{"formula": "Sc8Hf6N9", "sg": "R-3m, No. 166", "xc": "r2SCAN", "remark": "the magnetic order is undecided", "total spin moment [μB/formula unit]": 0.71}
{"formula": "L12 Ni3Au", "xc": "LDA", "remark": "doubtful; another spin order may be lower", "total spin moment [μB/formula unit]": 1.41}